Calculated properties

r2SCAN+rVV10 gives a (210)-oriented luzonite-type Ga3InAs4 surface (outermost layer In (out of InGa), subsurface As, half a layer of Ga and As and, on the other side, outermost layer half a layer of Ga, subsurface As, Ga (out of InGa) and As) a mean surface energy of 0.95 J/m² and a mean tensile surface stress averaged over directions of 0.5 N/m.
r2SCAN meta-GGA predicts that a (100)-oriented Heusler AlZrPd2 surface (Fm-3m) (outermost layer 2 Pd, subsurface ZrAl and, on the other side, outermost layer ZrAl, subsurface 2 Pd) has a mean surface energy of 1.88 J/m² and a mean tensile surface stress averaged over directions of 2.7 N/m.
r2SCAN meta-GGA predicts that the (010) surface of SrCaCuSi3 (Fmmm) (ending in CuSi3 over SrCa and, on the other side, ending in SrCa over CuSi3) has a mean surface energy of 1.30 J/m² and a mean tensile surface stress averaged over directions of 0.4 N/m.
r2SCAN meta-GGA predicts that the (001) surface of Eu2Rh5B4 (Fmmm) (ending in 2 B over Eu and, on the other side, ending in 3 Rh over 2 B) has a mean surface energy of 2.29 J/m² and a mean tensile surface stress averaged over directions of 1.0 N/m.
r2SCAN+rVV10 gives the (001) surface of Cd4TeSe2S (I-42m) (ending in half a plane of Cd over 2 Se and, on the other side, ending in half a plane of Cd over TeS) a mean surface energy of 0.56 J/m² and a mean tensile surface stress averaged over directions of 0.1 N/m.
r2SCAN meta-GGA gives a (10-11) slab of Au5Sn intermetallic (R32) (outermost layer Sn, subsurface Au and, on the other side, outermost layer Au, subsurface Au and Au) a mean surface energy of 0.72 J/m² and a mean tensile surface stress averaged over directions of 0.9 N/m.
r2SCAN meta-GGA predicts that a (110) slab of NpCu4Al8 intermetallic (I4/mmm) (outermost layer 2 Cu, subsurface 2 Al and, on the other side, outermost layer 2 Al, subsurface 2 Al and NpCu2) has a mean surface energy of 1.52 J/m² and a mean tensile surface stress averaged over directions of 1.2 N/m.
r2SCAN meta-GGA predicts that a (101)-oriented Cu2Bi2O2TeSe surface (P4mm) (outermost layer Bi, subsurface O and, on the other side, outermost layer Bi, subsurface Cu) has a mean surface energy of 0.42 J/m² and a mean tensile surface stress averaged over directions of 0.2 N/m.
r2SCAN meta-GGA gives a (110) slab of Sc2WMn3 intermetallic (C2/m) (outermost layer half a layer of Mn, subsurface Sc) a mean surface energy of 1.92 J/m² and a mean tensile surface stress averaged over directions of 1.4 N/m.
r2SCAN meta-GGA gives a (111) slab of Mg3Ti2Al18 intermetallic (Fd-3m) (outermost layer Mg, subsurface 3 Al and, on the other side, outermost layer 3 Al, subsurface 3 Al and 6 Al) a mean surface energy of 1.16 J/m² and a mean tensile surface stress averaged over directions of 1.8 N/m.
r2SCAN meta-GGA gives a (110) slab of Nb3Si2 (niobium silicide) (P4/mbm) (outermost layer Si, subsurface Nb and, on the other side, outermost layer Nb2Si2, subsurface Si) a mean surface energy of 2.46 J/m² and a mean tensile surface stress averaged over directions of 2.0 N/m.
r2SCAN meta-GGA predicts that a (0001) slab of TaMnSi (tantalum manganese silicide) (P-62m) (outermost layer Ta3Si, subsurface Mn3Si2 and, on the other side, outermost layer Mn3Si2, subsurface Ta3Si) has a mean surface energy of 2.76 J/m² and a mean tensile surface stress averaged over directions of 2.4 N/m.
r2SCAN meta-GGA predicts that a (0001) slab of YPd2Al intermetallic (P63/mmc) (outermost layer Y, subsurface Pd and, on the other side, outermost layer Pd, subsurface Al) has a mean surface energy of 1.38 J/m² and a mean tensile surface stress averaged over directions of 0.7 N/m.
r2SCAN meta-GGA predicts that the (001) surface of HfFeSi2 (Immm) (ending in Fe2Si4 over 2 Hf and, on the other side, ending in 2 Hf over 2 Si) has a mean surface energy of 2.08 J/m² and a mean tensile surface stress averaged over directions of 1.8 N/m.
r2SCAN meta-GGA gives a (010) slab of BaCuSn2 intermetallic (Cmcm) (outermost layer Cu, subsurface 2 Sn and, on the other side, outermost layer Ba, subsurface Sn) a mean surface energy of 0.78 J/m² and a mean tensile surface stress averaged over directions of 0.1 N/m.
r2SCAN+rVV10 gives a (103) slab of Ag3InAl2Se6 (silver indium aluminum selenide) (I-4) (outermost layer 3 Ag, subsurface Se and, on the other side, outermost layer 3 Se, subsurface In2Al) a mean surface energy of 0.49 J/m² and a mean tensile surface stress averaged over directions of 0.1 N/m.